Within r2SCAN meta-GGA, NaAgS2O3·H2O (space group Pc) is found to have a conventional cell volume of 542.8 Å³ and a number of atoms in the cell of 40.
Sm5Ir3 (space group P4/ncc) was studied in r2SCAN meta-GGA, where its unit cell volume equals 793.3 Å³ and its number of atoms in the cell equals 32.
Au4In3Sb (space group Cmmm) was studied in PET-OMat-S (machine-learned potential), where its unit-cell volume equals 379.1 Å³ and its number of atoms in the cell equals 16.
Within r2SCAN meta-GGA, MnAgGa (space group P63/mmc) is found to have a volume of the unit cell (6 atoms) of 96.55 Å³ and a volume per atom of 16.09 Å³.
TiIrO4 (space group Cmmm) was studied in MACE-MPA-0 (machine-learned potential), where its volume of the conventional unit cell equals 133.1 Å³, its number of formula units Z equals 2 and its volume per atom equals 11.09 Å³.
Within HSEsol, BaSb2Te4 (space group Pnma) is found to have a volume of the unit cell (Z = 4) of 957.0 Å³.
Within MACE-MPA-0+D3(BJ) (machine-learned potential), TiSn2S5Se (space group P3m1) is found to have a cell volume V of 195.7 Å³ and a number of atoms in the cell of 9.
NbIBr3 (space group Immm) was studied in r2SCAN+rVV10, where its cell volume equals 619.6 Å³, its number of formula units Z equals 4 and its volume per atom equals 30.98 Å³.